DFT results

Li4Ti7O16 in Pnnm, #58
functional: r2SCAN+DMFT at 600 K
fraction of states at the poorer edge of the gap from a single magnetic species in dynamical mean-field theory: 0.00 %